| crystal | symmetry | theory | result |
|---|---|---|---|
| Na3TcN3 | P21/c | r²SCAN | electron effective mass perpendicular to the bc plane 2.7 m0; electron m* (∥ c) 5.6 m0; effective mass of electrons along the crystallographic b axis 11 m0 |
| monoclinic Li2 Mn1 Ni1 O8 Ti2 | C2/m | r2SCAN+U | m<sub>e</sub>* at 2° from [10−1] 1.1 m0; effective mass of electrons along the crystallographic b axis 2.9 m0; electron mass 22° off the ab-plane normal 3.4 m0 |
| KLiF<sub>2</sub> | P4/nmm | r²SCAN | effective mass of conduction electrons within the a–b plane 0.59 m0; electron m* (∥ c) 0.71 m0 |
| LaCmO2Br2 | P4mm | r2SCAN+rVV10 | effective mass of conduction electrons within the a–b plane 0.92 m0; electron m* (∥ c) 2.3 m0 |
| RbNa<sub>7</sub>Co<sub>2</sub>O<sub>6</sub> | C2/m | r²SCAN | electron mass 25° off the ab-plane normal 0.78 m0; effective mass of electrons along the crystallographic b axis 0.91 m0; electron effective mass along a direction 25° from [100] 1.0 m0 |
| K<sub>2</sub>C<sub>5</sub>O<sub>9</sub>N<sub>8</sub> | P-1 | r²SCAN | m<sub>e</sub>* at 7° from b 30 m0 |
| orthorhombic Nd2US5 | Pnma, No. 62 | r²SCAN | conduction-band effective mass along a 0.76 m0; effective mass of electrons along the crystallographic b axis 0.76 m0; electron m* (∥ c) 1.0 m0 |
| BiF3 | P63/mmc | r²SCAN | effective mass of conduction electrons within the a–b plane 1.8 m0; electron m* (∥ c) 3.4 m0 |